Calculated properties

wurtz-kesterite ZnCu2GeO4 / DFT (r2SCAN) / total magnetic moment: 0.00 μB/formula unit